Calculated properties

- β-La2WO6 (P212121): r²SCAN dh 0.0 pC/N, maximum shear piezoelectric coefficient 10.6 pC/N